r²SCAN+rVV10 run on Au₂BeO₄ in P4/nmm finished: unit cell volume = 168.8 Å³, number of atoms in the cell = 14
r²SCAN+rVV10 run on BaIn₂La₂Se₇ in Pbam finished: cell volume V = 661.4 Å³, number of formula units Z = 2
r²SCAN+rVV10 run on ClCsF₆Sb₂ in Cm finished: unit cell volume (20 atoms) = 387.8 Å³
MACE-MPA-0 (machine-learned potential) run on CrV₃ in Fm3̄m finished: unit cell volume = 205.0 Å³, number of atoms in the cell = 16
rev-vdW-DF2 run on alpha-SnSe in Pnma finished: cell volume V = 218.9 Å³, number of atoms in the cell = 8
PET-OMat-S (machine-learned potential) run on zinc blende BP finished: unit-cell volume = 93.93 Å³, number of atoms in the cell = 8, volume per atom = 11.74 Å³
DFT-PBEsol run on CoFeMnNi in P4mm finished: unit cell volume = 41.38 Å³, number of atoms in the cell = 4, volume per atom = 10.35 Å³
r²SCAN+rVV10 run on PmPrRb₂Se₄ in P2/m finished: conventional cell volume (Z = 1) = 257.9 Å³, volume per atom = 32.24 Å³